We ran r2SCAN+rVV10 on Fd-3m Si(110) on R-3m Sr3V2O8(01-12) and found that its work of separation W_sep is 1.40 J/m2, its minimum interfacial distance is 1.75 Å and its interface dipole (ID) is 2.19 eV.
We ran r2SCAN+rVV10 on ScPtSb(110) deposited on ScNiBi(110) and found that its work of separation W_sep is 3.07 J/m2, its minimum interfacial distance is 2.58 Å and its interface dipole (ID) is 0.32 eV.
We ran r2SCAN+rVV10 on BaMoO4(001) deposited on SrTiN2(001) and found that its work of separation W_sep is 0.83 J/m2, its minimum interfacial distance is 2.49 Å and its interface dipole (ID) is 1.13 eV.
We ran r2SCAN+rVV10 on PdGa(100) deposited on LaNbO4(110) (remark: this method failed a lab check: work of separation) and found that its work of separation W_sep is 0.80 J/m2.